Calculated properties

With GGA-PBEsol, we obtain for strontium copper oxide (SrCu₃O₄) (Cmmm, no. 65) (-1% axial strain in the [010] direction) a density of states within about 0.2 eV of the Fermi level of 0.319 states/eV per atom, a spin polarisation near the Fermi level of -0.29 % and a largest spin moment on one atom of 0.164 μB.